DFT results

Compound  Space group  Method  Remark  Result
Au5PdSn6  P-3m1, No. 164  DFT (PBE)  -  conventional cell volume (12 atoms) 277.8 Å³
Co3Mo  Pm-3m, No. 221  DFT (PBEsol)  -  conventional cell volume 44.38 Å³; number of formula units Z 1
GeILa  P-3m1, No. 164  r2SCAN+rVV10  -  conventional cell volume 194.4 Å³; number of formula units Z 2
B2 RuAl  Pm-3m  TM  -  conventional cell volume (2 atoms) 26.43 Å³
ZnF2  Pbcn  r2SCAN meta-GGA  -  conventional cell volume (12 atoms) 136.0 Å³
tetragonal MoSi2  -  LAK  -  conventional cell volume (6 atoms) 81.28 Å³
AsI6InLi2  R-3, No. 148  HSE06 hybrid DFT  -  conventional cell volume (hexagonal axes) 1127 Å³; number of atoms in the cell 30; volume per atom 37.58 Å³
InO4W  Cmmm, No. 65  HSE06 hybrid DFT  -  conventional cell volume (Z = 2) 144.2 Å³
Hg4Se3Te  R3m, No. 160  OFR2  -  conventional cell volume (hexagonal axes) 731.6 Å³; number of formula units Z 3; volume per atom 30.48 Å³
PdSe8Ti4  R-3m, No. 166  r2SCAN meta-GGA  -  conventional cell volume (hexagonal axes) 865.8 Å³; number of formula units Z 3
Au2Ba6InRh  R3, No. 146  r2SCAN meta-GGA  -  conventional cell volume (hexagonal axes, 30 atoms) 1279 Å³; volume per atom 42.63 Å³
Nb2O6Sr  P-31m, No. 162  HSE06 hybrid DFT  -  conventional cell volume (Z = 1) 129.4 Å³; volume per atom 14.38 Å³
MgHgTe2  P-4m2  r2SCAN+rVV10  -  conventional cell volume 136.1 Å³; number of formula units Z 1; volume per atom 34.02 Å³
Cr7Mo  R-3m, No. 166  r2SCAN meta-GGA  -  conventional cell volume (hexagonal axes) 640.3 Å³; number of atoms in the cell 48
Ag3MoRu3Ta  P-6m2, No. 187  PET-OMAD-S (machine-learned potential)  -  conventional cell volume (Z = 1) 119.7 Å³
In3P2As  Cm  DFT (PBEsol)  -  conventional cell volume 631.5 Å³; number of formula units Z 4
BSiTc  Pnma, No. 62  r2SCAN meta-GGA  -  conventional cell volume 133.2 Å³; number of atoms in the cell 12
La2NiPd3Al2  P3m1  r2SCAN meta-GGA  -  conventional cell volume 162.3 Å³; number of formula units Z 1
Cs6Po2Se  Immm  r2SCAN+rVV10  -  conventional cell volume (18 atoms) 1023 Å³
Ba2CaMoO6  C2/m, No. 12  r2SCAN meta-GGA  -  conventional cell volume 295.2 Å³; number of formula units Z 2; volume per atom 14.76 Å³
WFe2AuN  P4/mmm  LAK  not the ground state  conventional cell volume (5 atoms) 66.40 Å³
Al2GaGdO6  R3, No. 146  DFT (PBE)  -  conventional cell volume (hexagonal axes) 312.9 Å³; number of formula units Z 3; volume per atom 10.43 Å³
Ba4Cr2NbS9  P321, No. 150  r2SCAN meta-GGA  -  conventional cell volume 1164 Å³; number of atoms in the cell 48
Br6CsIn2Y  R3, No. 146  DFT-LDA  doubtful: it relaxed to a cell whose proportions differ from the given one's by over 8%  conventional cell volume (hexagonal axes) 1080 Å³; number of atoms in the cell 30